DFT results

Ga1 Sb4 Y2 in P4̄m2, no. 115 by DFT (PBEsol) => conventional cell volume 182.7 Å³, number of formula units Z 1, volume per atom 26.10 Å³
chalcopyrite CuAlSe₂ in I4̄2d, no. 122 by DFT-LDA => cell volume (16 atoms) 333.9 Å³
chalcopyrite CuInSe₂ in I4̄2d, no. 122 by PET-OMAD-S (machine-learned potential) => unit cell volume 385.5 Å³, number of formula units Z 4, volume per atom 24.09 Å³
La3 O1 P1 Sb1 in P2₁/m, no. 11 by r2SCAN+rVV10 => unit cell volume 349.2 Å³, number of atoms in the cell 12
InGaNAs in P3m1 by r2SCAN meta-GGA => unit cell volume 76.20 Å³, number of atoms in the cell 4
Ca1 Si1 Sr1 in Pnma, no. 62 by r2SCAN+rVV10 => unit cell volume 359.4 Å³, number of atoms in the cell 12, volume per atom 29.95 Å³
Cl1 I1 O8 Pd1 in R3, no. 146 by r2SCAN+rVV10 => unit cell volume (hexagonal axes, Z = 3) 469.7 Å³
As1 B1 In1 N1 in P6̄m2, no. 187 by PET-MAD-S 1.6+D3(BJ) (machine-learned potential) => cell volume 70.09 Å³, number of formula units Z 1
Ag1 Hf3 Mn2 in P4/mmm, no. 123 by SevenNet-l3i5 (machine-learned potential) => conventional cell volume (Z = 1) 103.5 Å³
N4 Si3 in P4̄3m, no. 215 by r2SCAN meta-GGA => cell volume V (7 atoms) 68.95 Å³, volume per atom 9.850 Å³
K1 Li4 Rb3 Te4 in I4mm, no. 107 by DFT (PBEsol) => cell volume V 738.9 Å³, number of atoms in the cell 24
Hg1 S8 Sb4 in C2/c, no. 15 by vdW-DF3-opt2 => volume of the unit cell 2471 Å³, number of formula units Z 8
Co1 Ni3 Si4 in Pm, no. 6 by DFT (PBE) => cell volume V (8 atoms) 96.77 Å³
F6 Ge1 Sr1 in Fm3̄m, no. 225 by HSE06 hybrid DFT => conventional cell volume (32 atoms) 598.3 Å³
Cr1 In3 S6 in R3, no. 146 by r2SCAN meta-GGA => volume of the unit cell (hexagonal axes, 30 atoms) 626.7 Å³
Rh5 Si2 Y1 in Immm, no. 71 by r2SCAN meta-GGA => volume of the conventional unit cell (Z = 2) 248.3 Å³, volume per atom 15.52 Å³
Ca4 N1 Sb1 Te1 in Cmcm, no. 63 by DFT (PBEsol) => volume of the conventional unit cell 707.8 Å³, number of formula units Z 4, volume per atom 25.28 Å³
Cd2 Cu2 Ge1 S10 Zn5 in C2, no. 5 by r2SCAN+rVV10 => conventional cell volume 1595 Å³, number of formula units Z 4, volume per atom 19.94 Å³
Be2 Mg2 S1 Te3 in Pmm2, no. 25 by BLYP+D4 => unit cell volume 196.6 Å³, number of formula units Z 1
Mg1 Te1 in F4̄3m, no. 216 by PET-OMat-S+D3(BJ) (machine-learned potential) => cell volume 264.7 Å³, number of formula units Z 4, volume per atom 33.09 Å³
Al1 As2 In3 N2 in Cmm2, no. 35 by PET-MAD-S 1.6 (machine-learned potential) => unit cell volume 316.5 Å³, number of atoms in the cell 16, volume per atom 19.78 Å³
Ga13 In2 O24 Rh1 in P1, no. 1 by r2SCANh => unit-cell volume (Z = 1) 435.6 Å³, volume per atom 10.89 Å³
Ag1 Br2 K1 in P4/nmm, no. 129 by r2SCAN meta-GGA => conventional cell volume 265.6 Å³, number of formula units Z 2
Mo3 Nb2 Ti1 in P4/mmm, no. 123 by r2SCAN+SOC => volume of the conventional unit cell 98.14 Å³, number of atoms in the cell 6, volume per atom 16.36 Å³
Al1 O5 Sc1 Zn2 in P6₃/mmc, no. 194 by r2SCAN meta-GGA => unit cell volume (18 atoms) 198.4 Å³
Bi1 Te6 Y1 in Amm2, no. 38 by r2SCAN+rVV10 => unit-cell volume 490.9 Å³, number of formula units Z 2
Au1 La1 O4 Ru1 in Pbcm, no. 57 by r2SCAN meta-GGA => volume of the unit cell (28 atoms) 408.2 Å³, volume per atom 14.58 Å³
O6 Pb2 Sn1 Ti1 in P4/mmm, no. 123 by r2SCAN meta-GGA => cell volume V (Z = 1) 129.3 Å³
antifluorite Mg2Ge in Fm-3m by DFT-LDA => cell volume 248.8 Å³, number of atoms in the cell 12, volume per atom 20.73 Å³
Ag1 Al1 Cu1 Pt1 in F4̄3m, no. 216 by MS2 => cell volume V 230.0 Å³, number of formula units Z 4
S1 Se1 Te4 Zn6 in C222, no. 21 by PET-OMAD-S (machine-learned potential) => cell volume 610.9 Å³, number of formula units Z 2
Zr2CN in Pmmn by PET-OMat-S (machine-learned potential) => cell volume (Z = 2) 100.9 Å³, volume per atom 12.61 Å³